hexagonal Ca6SiBi2 (P-62m, No. 189)
functional: r2SCAN+rVV10
density of states at the Fermi level: 0.55 per eV per atom